According to BEEF-vdW against the same mixture, BaSiO2Cl2 in P63/mmc (compare: mixture) (remark: relaxed again to a c axis 7% longer than its try's) has a ΔE vs. competing-phase mixture (BEEF-vdW) of 33 meV per atom.
At the BEEF-vdW against the same mixture relaxed again level, lanthanum silver fluoride (LaAg₃F₁₂) in Im-3 (compare: mixture) (remark: relaxed again to a volume 11% larger than its try's) shows a ΔE vs. competing-phase mixture (BEEF-vdW) of -8 meV per atom.